DFT results

Crystal	Space group	System	Functional	Result
trigonal CaF$_{6}$SnZn	P312	-	DFT (r2SCAN)	energy above hull 111 meV/atom; cohesive energy 4.32 eV/atom; density 4.09 g/cm³; formation energy with spin-orbit coupling -2.968 eV/atom
Fe(CF3SO3)2·6H2O	P-1	-	r2SCAN+U+rVV10	Curie Weiss temperature -0.14 K
rhombohedral yttrium sulphate(10$\bar{1}$4) slab	R$\bar{3}$c	YO$_{2}$ termination above O, from the bulk band edges	DFT (r2SCAN)	surface ionization energy 7.65 eV
tetragonal Al$_{4}$Ge$_{2}$LaRu	P4/mmm	-	DFT (r2SCAN)	field gradient Vzz (Ge) 6.07 ×10²¹ V/m²; field gradient's asymmetry (Ge) 0.00; quadrupole coupling size (Ge) 28.8 MHz; highest NQR line (Ge) 4.80 MHz
orthorhombic Ga$_{2}$MnMoRu$_{3}$Ti	Cmme	double counting: fixed, bands: pbesol, kelvin: 600	PBEsol+DMFT at 600 K with a fixed double counting	magnetic ions' share of the states at the poorer edge of the gap by DMFT, taken as 0 if there is no gap or a wide band sets it 0.00 %
FrCoO2	Cmcm	-	r2SCAN+U	electrons per atom (filled shells, Co 3d) 7.0; band centre from the valence band top (filled shells, Co 3d) -3.37 eV; electrons per atom (filled shells, O 2p) 5.1; band centre from the valence band top (filled shells, O 2p) -2.40 eV
SnSi2Ge2	Cm	at 1 GPa	PET-OMAD-S (machine-learned potential)	lowest optical phonon at the zone centre (negative if imaginary) 48.28 cm⁻¹
tetragonal AgCu$_{2}$Y$_{2}$	P4/mbm	-	DFT (r2SCAN)	bulk modulus 76 GPa
GeAsSe	Pnna	As vacancy, in the growth that favours it most	r2SCAN+rVV10 with HSE06 band edges	formation energy with Fermi level at valence band top (charge -3) 7.13 eV
CuAlS$_{2}$(101) on a 6H SiC(10$\bar{1}$0) substrate	-	-	r2SCAN+rVV10	shortest distance across 1.84 Å
half-Heusler lanthanum platinum bismuthide	-	-	r2SCAN+rVV10	theoretical band gap 0.00 eV
trigonal HfSeTe	P3m1	under 3 GPa	r2SCAN+rVV10	change in volume -7.712 %
Au2Cu	Cmmm	-	rMS-RPBEl	density of states within about 0.4 eV of the Fermi level 0.284 states/eV per atom
monoclinic C$_{24}$H$_{26}$Cl$_{2}$N$_{4}$O$_{12}$	P2/c	-	r2SCAN+rVV10	volume 9.4 Å³/atom
Sr2Rh3Zn	R-3m	-	DFT (r2SCAN)	nearest neighbours (Rh–Zn) 2.66 Å; nearest neighbours (Sr–Rh) 3.10 Å
tetragonal GeHf$_{4}$Pb	I422	-	DFT (r2SCAN)	lowest optical phonon at the zone centre (negative if imaginary) 51.48 cm⁻¹
orthorhombic IrMn	Pmma	-	PBEsol+DMFT	largest lasting moment of a d shell in the paramagnet 0.651 μB; largest instantaneous moment of a d shell 2.207 μB; mass enhancement of the quasiparticles 1.594
tetragonal tantalum monoarsenide	I4$_{1}$md	-	DFT (r2SCAN)	mean linear thermal expansion at 300 K 6.0 ppm/K; mean linear thermal expansion from 300 to 1000 K 6.4 ppm/K; fully quasi harmonic thermal expansion at 300 K 6.2 ppm/K; mean Gruneisen parameter at 300 K 1.50; thermal pressure at 300 K 3.3 MPa/K; zero point swelling 0.27 % of volume
cubic AuMoNb$_{2}$	Fm$\bar{3}$m	-	hybrid DFT (HSE06)	lowest optical phonon at the zone centre (negative if imaginary) 124.7 cm⁻¹
orthorhombic Ge$_{2}$N$_{4}$Sn	Imma	-	PET-OMat-S (machine-learned potential)	bulk modulus 184 GPa
SnS$_{2}$(0001) grown on Ca$_{3}$VN$_{3}$(010)	-	-	r2SCAN+rVV10 with HSE06 band edges	valence offset (film less substrate) -1.36 eV; conduction offset (film less substrate) -0.989 eV
Rb2AgCaCl5	Cmc21	-	r2SCAN+rVV10	energy above hull 13 meV/atom; cohesive energy 3.63 eV/atom; density 3.27 g/cm³
orthorhombic BaBr$_{8}$PbSr$_{2}$	Pmmm	-	r2SCAN+rVV10	nearest neighbours (Pb–Br) 3.16 Å; nearest neighbours (Sr–Br) 3.18 Å; nearest neighbours (Ba–Br) 3.27 Å
trigonal In$_{3}$Ni$_{2}$	P$\bar{3}$m1	uniaxial strain ∥ [11$\bar{2}$0]: -1.6%	MACE-MPA-0 (machine-learned potential)	lowest optical phonon at the zone centre (negative if imaginary) 95.64 cm⁻¹